We ran r2SCAN+rVV10 on Tl2GeOS2 [P-1] and found that its field gradient Vzz (Ge) is 9.51 ×10²¹ V/m², its field gradient's asymmetry (Ge) is 0.21, its quadrupole coupling size (Ge) is 45.1 MHz, its highest NQR line (Ge) is 7.48 MHz, its field gradient Vzz (O) is 8.86 ×10²¹ V/m² and its field gradient's asymmetry (O) is 0.96.
We ran HSE06 on Pt5S4 [P21/c] and found that its computed band gap is 0.00 eV.
When ilmenite-type MgGeO3(0001) surface [R-3] (top layer Mg, then 3 O, from the bulk band edges) is calculated with r²SCAN, the surface electron affinity is 1.06 eV.
When La2Pt8NiPd [P-6m2] is calculated with HSE06, the transverse speed of sound in a polycrystal is 2.206 km/s and the elastic Debye temperature is 280.2 K.
When Ba3FeSn2O9 [P-3m1] (at p = 5 GPa) is calculated with PBEsol+DMFT, the largest lasting moment of a d shell in the paramagnet is 3.886 μB and the largest instantaneous moment of a d shell is 4.029 μB.
We ran r²SCAN on Nb3Fe2CoC [Fd-3m] and found that its volume is 13.6 Å³/atom.
When ScTi2Ni4Ge4 [Immm] is calculated with r²SCAN, the reflectance (450 nm) is 51 %, the reflectance (550 nm) is 56 %, the reflectance (633 nm) is 53 % and the reflectance (650 nm) is 52 %.
When Sn4S5 [I4/m] (+1.2% equibiaxial strain in (110)) is calculated with PBEsol, the lowest optical phonon at the zone centre (negative if imaginary) is 58.25 cm⁻¹.
We ran r2SCAN+rVV10 on amorphous Si89Ca11 oxide (remark: a learned potential made the glass; this method failed its lab check; its conductivities tend to be low) and found that its Allen-Feldman thermal conductivity at 300 K is 0.919 W/(m K) and its thermal diffusivity at 300 K is 0.525 mm²/s.
We ran r²SCAN on RhPdSn4 [P4/mmm] and found that its energy of formation is -0.37 eV/atom.
When MgB2C2 [Pnnm] (under +5.4% shear between [010] and [001]) is calculated with WC, the computed smallest direct gap is 1.739 eV.
We ran r²SCAN on La5Ge3N9 [Aea2] and found that its electron mass (along b) is 1.3 m_e, its electron mass (along c) is 2.9 m_e and its electron mass (along a) is 3.0 m_e.